Cu2TiSe2Te in Imm2 by HSE06 -> unit cell volume 284.5 Å³, number of atoms in the cell 12, volume per atom 23.71 Å³